HAs₂PO₆ (P2₁/c) was studied in r²SCAN+rVV10, where its number of electrons in occupied 3p states per P atom equals 1.1, its DOS-weighted average of E − E_VBM over occupied P 3p states equals -5.64 eV, its number of electrons in occupied 2p states per O atom equals 5.0 and its DOS-weighted average of E − E_VBM over occupied O 2p states equals -3.35 eV.

Fe₃NiIr₄ (I4/mmm) was studied in r²SCAN, where its number of electrons in occupied 3d states per Fe atom equals 6.5, its normalized first moment of the occupied Fe 3d projected density of states about EF equals -3.73 eV, its number of electrons in occupied 3d states per Ni atom equals 8.7, its normalized first moment of the occupied Ni 3d projected density of states about EF equals -2.38 eV, its number of electrons in occupied 5d states per Ir atom equals 8.1 and its normalized first moment of the occupied Ir 5d projected density of states about EF equals -3.36 eV.

Within r²SCAN, BaY₂F₈ (P4/mmm) is found to have a number of electrons in occupied 5p states per Ba atom of 5.9, a DOS-weighted average of E − E_VBM over occupied Ba 5p states of -8.68 eV, a number of electrons in occupied 4d states per Y atom of 0.9, a DOS-weighted average of E − E_VBM over occupied Y 4d states of -2.40 eV, a number of electrons in occupied 2p states per F atom of 5.6 and a DOS-weighted average of E − E_VBM over occupied F 2p states of -1.54 eV.

NaCu₂TaSe₄ (P-42m) was studied in r²SCAN+rVV10, where its number of electrons in occupied 3d states per Cu atom equals 9.7, its DOS-weighted average of E − E_VBM over occupied Cu 3d states equals -2.12 eV, its number of electrons in occupied 5d states per Ta atom equals 3.9, its number of electrons in occupied 4p states per Se atom equals 4.6 and its DOS-weighted average of E − E_VBM over occupied Se 4p states equals -2.89 eV.

Within r²SCAN+U, VPO4 (P63mc) is found to have a number of electrons in occupied 3d states per V atom of 3.0, a DOS-weighted average of E − E_VBM over occupied V 3d states of -2.87 eV, a number of electrons in occupied 3p states per P atom of 1.0, a DOS-weighted average of E − E_VBM over occupied P 3p states of -7.10 eV, a number of electrons in occupied 2p states per O atom of 5.1 and a DOS-weighted average of E − E_VBM over occupied O 2p states of -4.86 eV.

Within r²SCAN, Ti3Co4In (R-3m) is found to have a number of electrons in occupied 5p states per In atom of 2.8 and a normalized first moment of the occupied In 5p projected density of states about EF of -3.28 eV.

C₁₆H₁₅N₃O₃S (P-1) was studied in r²SCAN+rVV10, where its number of electrons in occupied 2p states per N atom equals 3.5, its DOS-weighted average of E − E_VBM over occupied N 2p states equals -4.48 eV, its number of electrons in occupied 3p states per S atom equals 1.5 and its DOS-weighted average of E − E_VBM over occupied S 3p states equals -7.77 eV.

Ba₃PuO₆ (P2₁/c) was studied in r²SCAN+U, where its number of electrons in occupied 5p states per Ba atom equals 5.9, its DOS-weighted average of E − E_VBM over occupied Ba 5p states equals -11.37 eV, its number of electrons in occupied 6d states per Pu atom equals 1.7, its DOS-weighted average of E − E_VBM over occupied Pu 6d states equals -3.33 eV, its number of electrons in occupied 5f states per Pu atom equals 4.7 and its DOS-weighted average of E − E_VBM over occupied Pu 5f states equals -1.99 eV.

Within r²SCAN, La₂Rh₄Zn₃ (Cmce) is found to have a number of electrons in occupied 5d states per La atom of 2.4, a normalized first moment of the occupied La 5d projected density of states about EF of -2.59 eV, a number of electrons in occupied 4f states per La atom of 0.3, a normalized first moment of the occupied La 4f projected density of states about EF of -1.66 eV, a number of electrons in occupied 4d states per Rh atom of 8.6 and a normalized first moment of the occupied Rh 4d projected density of states about EF of -2.05 eV.

Within r²SCAN, Pt₃AlSi₅ (C2/c) is found to have a number of electrons in occupied 5d states per Pt atom of 8.9, a normalized first moment of the occupied Pt 5d projected density of states about EF of -5.52 eV, a number of electrons in occupied 3p states per Al atom of 2.1, a normalized first moment of the occupied Al 3p projected density of states about EF of -5.25 eV, a number of electrons in occupied 3p states per Si atom of 2.7 and a normalized first moment of the occupied Si 3p projected density of states about EF of -4.89 eV.

Within r²SCAN+rVV10, PbAcO₂I (P2₁/m) is found to have a number of electrons in occupied 5f states per Ac atom of 0.5, a DOS-weighted average of E − E_VBM over occupied Ac 5f states of -2.18 eV, a number of electrons in occupied 2p states per O atom of 4.7, a DOS-weighted average of E − E_VBM over occupied O 2p states of -1.95 eV, a number of electrons in occupied 5p states per I atom of 5.3 and a DOS-weighted average of E − E_VBM over occupied I 5p states of -1.73 eV.

NH₄LuCl₄ (C2/c) was studied in r²SCAN+rVV10, where its number of electrons in occupied 4f states per Lu atom equals 14, its DOS-weighted average of E − E_VBM over occupied Lu 4f states equals -2.88 eV, its number of electrons in occupied 3p states per Cl atom equals 5.5 and its DOS-weighted average of E − E_VBM over occupied Cl 3p states equals -1.46 eV.

Within r²SCAN+rVV10, Cs₃Y₂NpTe₆ (C2/m) is found to have a number of electrons in occupied 5p states per Cs atom of 6.0, a DOS-weighted average of E − E_VBM over occupied Cs 5p states of -9.10 eV, a number of electrons in occupied 4d states per Y atom of 1.8, a number of electrons in occupied 6d states per Np atom of 1.9, a number of electrons in occupied 5f states per Np atom of 4.2 and a DOS-weighted average of E − E_VBM over occupied Np 5f states of -0.44 eV.

C26H32N4O8Zn (P-1) was studied in r²SCAN+rVV10, where its number of electrons in occupied 2p states per N atom equals 3.8, its DOS-weighted average of E − E_VBM over occupied N 2p states equals -5.42 eV, its number of electrons in occupied 1s states per H atom equals 0.7, its DOS-weighted average of E − E_VBM over occupied H 1s states equals -6.09 eV, its number of electrons in occupied 3d states per Zn atom equals 10 and its DOS-weighted average of E − E_VBM over occupied Zn 3d states equals -4.68 eV.

CsV(SO4)2 (P-3) was studied in r²SCAN+U, where its number of electrons in occupied 2p states per O atom equals 4.9 and its DOS-weighted average of E − E_VBM over occupied O 2p states equals -4.22 eV.

Within r²SCAN, Ta4FeGe3 (I4/mcm) is found to have a number of electrons in occupied 5d states per Ta atom of 4.2, a normalized first moment of the occupied Ta 5d projected density of states about EF of -2.70 eV, a number of electrons in occupied 3d states per Fe atom of 6.7, a normalized first moment of the occupied Fe 3d projected density of states about EF of -3.06 eV, a number of electrons in occupied 4s states per Ge atom of 1.3 and a normalized first moment of the occupied Ge 4s projected density of states about EF of -10.06 eV.